Computed values

r2SCAN with HSE06 band edges gives O vacancy in CsK2Ho(PO4)2 in P-3m1 (site 2d at 1/3 2/3 0.92) (remark: further charges may be stable) a number of unpaired electrons in the +2 charge state of 0.00, a number of unpaired electrons in the +1 charge state of 1 and a number of unpaired electrons in the 0 charge state of 0.00.